{"formula": "Al₃Ga₂As₅", "sg": "R3m", "xc": "SG4", "unit cell volume (hexagonal axes) [Å³]": 680.6, "number of formula units Z": 3}
{"formula": "Pb₈CdB₆O₁₈", "sg": "R-3", "xc": "r2SCAN meta-GGA", "volume of the conventional unit cell (hexagonal axes, Z = 3) [Å³]": 1528}
{"formula": "ordered Mg₀.₅Cd₀.₅B₂", "sg": "Pmmm", "xc": "PET-MAD-S 1.6 (machine-learned potential)", "volume of the unit cell (6 atoms) [Å³]": 61.55}
{"formula": "SrZn2As2", "sg": "P-3m1", "xc": "DFT (PBEsol)", "conventional cell volume [Å³]": 109.4, "number of formula units Z": 1}
{"formula": "Ag", "sg": "Cmcm", "xc": "DFT-LDA", "unit cell volume [Å³]": 67.29, "number of atoms in the cell": 4}
{"formula": "CdCo₃N", "sg": "Pm-3m", "xc": "DFT (PBE)", "cell volume [Å³]": 57.28, "number of formula units Z": 1, "volume per atom [Å³]": 11.46}
{"formula": "CuLi₄AsBrCl", "sg": "Imm2", "xc": "DFT-LDA", "unit cell volume (Z = 2) [Å³]": 325.6, "volume per atom [Å³]": 20.35}
{"formula": "AuK₂As", "sg": "Cmcm", "xc": "r²SCAN+rVV10", "volume of the unit cell [Å³]": 457.8, "number of formula units Z": 4}